Simulation summary

## PbSiGe₃O₉ in P6̄c2
PBEsol results
volume of the unit cell: 369.3 Å³
number of formula units Z: 2

## In5GeSeS3 in Cm
r2SCAN results
unit cell volume (20 atoms): 459.1 Å³
volume per atom: 22.95 Å³

## WGa in P4/nmm
r2SCAN results
unit cell volume: 124.2 Å³
number of atoms in the cell: 8

## ZrNiAl-type HfRuP
PBEsol results
unit cell volume (Z = 3): 131.5 Å³